With DFT-r2SCAN, we obtain for Sr₂Ni₂Zn₁₅ [R3̄m, rhombohedral] an energy above hull of 71 meV/atom, a cohesive energy of 2.02 eV/atom, a states at Fermi level of 0.30 per eV per atom, an unenhanced Sommerfeld coefficient of 13.7 mJ/(mol K²) and a density of 6.97 g/cm³. With DFT-r2SCAN, we obtain for Sr₂EuReO₆ [P2₁/c, monoclinic] an energy above hull of 5 meV/atom, a cohesive energy of 5.78 eV/atom, a states at Fermi level of 0.42 per eV per atom, an unenhanced Sommerfeld coefficient of 9.9 mJ/(mol K²), a density of 7.07 g/cm³ and a formation energy with spin-orbit coupling of -2.742 eV/atom. Calculations on Y3Pd2Ge4 [C2/m] with DFT-r2SCAN yield an energy above hull of 22 meV/atom, a cohesive energy of 4.94 eV/atom, a states at Fermi level of 0.32 per eV per atom, an unenhanced Sommerfeld coefficient of 6.84 mJ/(mol K²) and a density of 7.08 g/cm³. Calculations on PtAl₄Si [P4/mmm, tetragonal] with DFT-r2SCAN yield an energy above hull of 0.0 meV/atom, a cohesive energy of 4.62 eV/atom, a states at Fermi level of 0.24 per eV per atom, an unenhanced Sommerfeld coefficient of 3.42 mJ/(mol K²), a density of 5.27 g/cm³ and a formation energy with spin-orbit coupling of -0.505 eV/atom. Calculations on TcAuAl2 [P4/mmm] with DFT-r2SCAN yield an energy above hull of 0.0 meV/atom, a cohesive energy of 4.71 eV/atom, a states at Fermi level of 0.21 per eV per atom, an unenhanced Sommerfeld coefficient of 1.96 mJ/(mol K²), a density of 9.99 g/cm³ and a formation energy with spin-orbit coupling of -0.514 eV/atom. Calculations on Ba3Mg4In4 [Immm] with DFT-r2SCAN yield an energy above hull of 36 meV/atom, a cohesive energy of 2.45 eV/atom, a states at Fermi level of 0.50 per eV per atom, an unenhanced Sommerfeld coefficient of 13.0 mJ/(mol K²) and a density of 4.58 g/cm³. Calculations on FrHgF₅ [Imma, orthorhombic] with DFT-r2SCAN yield an energy above hull of 3 meV/atom, a states at Fermi level of 0.42 per eV per atom, an unenhanced Sommerfeld coefficient of 6.86 mJ/(mol K²), a density of 5.75 g/cm³ and a formation energy with spin-orbit coupling of -1.677 eV/atom. With DFT-r2SCAN, we obtain for InGa4Al [C2/m] an energy above hull of 110 meV/atom, a cohesive energy of 2.78 eV/atom, a states at Fermi level of 0.36 per eV per atom, an unenhanced Sommerfeld coefficient of 5.16 mJ/(mol K²) and a density of 5.86 g/cm³.